{"formula": "Al2SiTe", "sg": "I-42d, no. 122", "xc": "HSE06+D3", "unit cell volume [Å³]": 405.4, "number of atoms in the cell": 16, "volume per atom [Å³]": 25.34}